Simulation summary

1. monoclinic thallium copper tantalum sulfide (Tl3Cu3Ta2S8) in C2, #5, missing Tl atom, Wyckoff position 2a at (0, 0, 0), chemical potentials most favourable to the defect: r²SCAN+rVV10 with HSE06 band edges formation energy with Fermi level at valence band top (charge 0) 1.39 eV, formation energy with Fermi level at valence band top (charge -1) 1.45 eV
2. orthorhombic CoRh2Pt5 intermetallic in Fmmm, #69: DFT-r2SCAN sizes of spin moments (with spin-orbit coupling, Co) 2.28 μB, sizes of spin moments (with spin-orbit coupling, Rh) 0.89 μB, sizes of spin moments (with spin-orbit coupling, Pt) 0.37 μB, net spin moment (with spin-orbit coupling) 5.66 μB per formula unit
3. cubic zirconium nickel nitride (Zr4Ni2N) in Fd-3m, #227: DFT-r2SCAN electrons per atom (filled shells, Zr 4d) 3.0, band centre from the Fermi level (filled shells, Zr 4d) -2.29 eV, electrons per atom (filled shells, Ni 3d) 8.8, band centre from the Fermi level (filled shells, Ni 3d) -2.27 eV, electrons per atom (filled shells, N 2p) 4.1, band centre from the Fermi level (filled shells, N 2p) -4.80 eV
4. BaCo2Sn8 in Cccm: DFT-r2SCAN states at Fermi level with spin-orbit coupling 0.43 per eV per atom
5. monoclinic calcium aluminum arsenide (Ca3Al2As4) in C2/c, #15, O substitutional on As, 8f position, fractional coordinates 0.15, 0.09, 0.94, synthesis conditions most favouring the defect: r²SCAN with HSE06 band edges (remark: further charges may be stable) formation energy with Fermi level at valence band top (charge +1) 0.77 eV, formation energy with Fermi level at valence band top (charge 0) 2.05 eV, formation energy with Fermi level at valence band top (charge -1) 3.19 eV
6. Ca2La4PdPt5 in I4/mmm: r²SCAN+SOC calculated band gap 0.00 eV
7. orthorhombic ScZr3Ni2 intermetallic in Pmc21, #26: DFT-r2SCAN plasma frequency 2.41 eV, rms Fermi velocity 2.39 ×10⁵ m/s, resistivity times mean free path 21.7 ×10⁻¹⁶ Ω m², lowest plasma frequency 1.94 eV, highest plasma frequency 3.06 eV, resistivity times mean free path along best axis 14.6 ×10⁻¹⁶ Ω m²
8. hexagonal Sc4C2TeSe in P-6m2, #187: DFT-HSE06 calculated band gap with spin-orbit coupling 0.00 eV
9. triclinic C20H30N2O6P2 in P-1, #2: r²SCAN+rVV10 electron effective mass 46.00 electron masses
10. orthorhombic FePd3Pt2 intermetallic in Cmmm, #65: DFT-r2SCAN nearest neighbours (Fe–Pd) 2.70 Å, nearest neighbours (Pd–Pd) 2.71 Å, nearest neighbours (Pd–Pt) 2.71 Å
11. orthorhombic Fr4HBr3 in Cmmm, #65: r²SCAN+rVV10 formation energy -1.49 eV per atom
12. SrYIn4O8 in R3m: DFT-r2SCAN absorption of a small sphere in water (400 to 700 nm) 5.7 μm²/μm³, absorption of a small sphere in water (700 to 1350 nm) 9.8 μm²/μm³
13. orthorhombic NbWSSe3 in Pmn21, #31, two-dimensional structure, 3-layer slab: r²SCAN+D3(BJ) cleavage energy 0.51 J/m²
14. tetragonal strontium hafnium ruthenium oxide (Sr3HfRuO7) in I4mm, #107: DFT-r2SCAN field gradient Vzz (Hf) 20.4 ×10²¹ V/m², field gradient's asymmetry (Hf) 0.01, quadrupole coupling size (Hf) 1663 MHz, highest NQR line (Hf) 356 MHz, field gradient Vzz (Ru) -8.08 ×10²¹ V/m², field gradient's asymmetry (Ru) 0.00
15. monoclinic rubidium magnesium palladium oxide (Rb2MgPd2O6) in C2/m, #12: DFT-HSE06 calculated least direct gap 3.36 eV, calculated band gap with spin-orbit coupling 3.15 eV
16. Cs2ThIBr5 in I4mm: r²SCAN+rVV10 field gradient Vzz (Cs) -1.56 ×10²¹ V/m², field gradient's asymmetry (Cs) 0.08, quadrupole coupling size (Cs) 0.130 MHz, highest NQR line (Cs) 0.028 MHz, field gradient Vzz (Th) 6.91 ×10²¹ V/m², field gradient's asymmetry (Th) 0.00
17. orthorhombic EuAuSn intermetallic in Imm2, #44: DFT-r2SCAN magnetic moment 0.00 μB per atom
18. monoclinic Cd3ZnS3Te in Pm, #6, +0.5% (010) biaxial strain: MACE-MPA-0+D3(BJ) (machine-learned potential) energy relative to the unstrained cell 0.289 meV/atom, mean in-plane stress, positive in tension 0.353 GPa
19. amorphous Si0.42Al0.23Zr0.23B0.12O0.838N0.658: r²SCAN+rVV10 (remark: a learned potential made the glass) mean Born charge (Al) 2.84 e, mean Born charge (B) 2.14 e, mean Born charge (N) -2.44 e, mean Born charge (O) -2.10 e, mean Born charge (Si) 3.32 e, mean Born charge (Zr) 4.61 e
20. monoclinic lanthanum terbium gold arsenide (La2TbAu2As4) in C2/m, #12, (001) slab: DFT-r2SCAN surface energy 0.27 J/m²
21. tau-Hf3Ni20B6: DFT-r2SCAN shear modulus 95.5 GPa, Young's modulus 253 GPa, Poisson ratio 0.33, density 9.97 g/cm³, hydrostatic bulk modulus 243 GPa, universal anisotropy index 0.00
22. monoclinic barium cerium uranium nitride (Ba3Ce2UN6) in C2/m, #12: DFT-r2SCAN calculated band gap 0.00 eV
23. huntite-type neodymium gallium borate, F substitutional on O, 9e position (0.85, 0, 0.5), grown under conditions most conducive to this defect: r²SCAN with HSE06 band edges (remark: further charges may be stable) formation energy with Fermi level at valence band top (charge +1) -2.42 eV, formation energy with Fermi level at valence band top (charge 0) 3.41 eV, formation energy with Fermi level at valence band top (charge -1) 7.82 eV
24. monoclinic AgIn(HPO4)2 in P21/c, #14: DFT-r2SCAN elastic constant (C46) 0.8 GPa
25. rhombohedral FeTa3O6F6 in R3m, #160: r²SCAN+U+rVV10 largest atomic moment 4.03 μB, magnetisation 0.00 T, lead of parallel spins over the best other order -6 meV per magnetic atom
26. monoclinic Ag4Au3Sn2 intermetallic in C2/m, #12: DFT-r2SCAN electrons per atom (filled shells, Ag 4d) 9.8, band centre from the Fermi level (filled shells, Ag 4d) -4.99 eV, electrons per atom (filled shells, Au 5d) 9.7, band centre from the Fermi level (filled shells, Au 5d) -4.73 eV, electrons per atom (filled shells, Sn 5s) 1.7, band centre from the Fermi level (filled shells, Sn 5s) -7.43 eV
27. tetragonal lithium cobalt indium fluoride (LiCoInF6) in P42nm, #102: r²SCAN+U magnetic moment 0.00 μB per atom
28. monoclinic rubidium promethium hafnium selenide (Rb2Pm2HfSe6) in C2/m, #12: r²SCAN+rVV10 volume 32.3 Å³ per atom
29. Tl2UPuBr8 in P2/m: r²SCAN+U volume 39.9 Å³ per atom
30. Ni3Pd2AuSe8 in R3m: DFT-r2SCAN states at Fermi level with spin-orbit coupling 0.44 per eV per atom
31. Y3MgPd2CuAl2 in Amm2: DFT-r2SCAN reflectance (450 nm) 52 %, reflectance (550 nm) 56 %, reflectance (633 nm) 55 %, reflectance (650 nm) 55 %
32. PtAs2 in Pa-3, on the r2SCAN structure: HSE06 with spin-orbit coupling calculated least direct gap 1.36 eV